With r²SCAN, we obtain for Hf9N8Te8 [R-3m, no. 166] a calculated band gap of 0.0 eV.

Calculations on GeHfN2O [I4mm, no. 107] with LDA+U yield a calculated band gap of 0.0 eV.

With r²SCAN, we obtain for VSbO5 [Cc] a calculated band gap of 2.4 eV.

With MS1, we obtain for Al5In2P5Sb2 [R3m, no. 160] a calculated band gap of 0.7 eV.

With optB88-vdW, we obtain for AlNb [P63/mmc, no. 194] a calculated band gap of 0.0 eV.

With G0W0 with spin-orbit coupling, we obtain for ordered GeTe0.25Se0.75 [R3m, no. 160] a calculated band gap of 0.3 eV.

Calculations on B2O6Rb2Ti [R-3m, no. 166] with HSE yield a calculated band gap of 3.6 eV.

With HSE, we obtain for Br7IPa3 [P3m1, no. 156] a calculated band gap of 0.7 eV.

Calculations on the random-alloy phase of Zn0.125Mg0.875GeAs2 [I-42d, no. 122] with HSE yield a calculated band gap of 1.4 eV.

Calculations on Cu2HgS2Se2Si [Fmm2, no. 42] with PBEsol+D3(BJ) yield a calculated band gap of 0.3 eV.

Calculations on AlCoF6 [R-3, no. 148] with LDA yield a calculated band gap of 0.0 eV.

Calculations on Cu2AlInSe4 [I-4] with optB88-vdW yield a calculated band gap of 0.3 eV.

With HSE, we obtain for α-SnS [Pnma] (-1.2% biaxial strain in the (010) plane) a calculated band gap of 1.3 eV. When unstrained SnS (Pnma) is measured, the band gap is 1.08 eV (300 K, optical absorption).

Calculations on Al2Ir3Li2Ru3Sn3Ta5 [Imm2, no. 44] with r²SCAN yield a calculated band gap of 0.2 eV.

Calculations on La3PSe2 [C2/c, no. 15] with r2SCAN+rVV10 yield a calculated band gap of 0.0 eV.

With HSE, we obtain for CsO2Tl [R-3m, no. 166] a calculated band gap of 2.1 eV.